Calculated properties

## Cs2K2HgSb2 (R-3m)
HSE results
average electron effective mass: 0.28 mₑ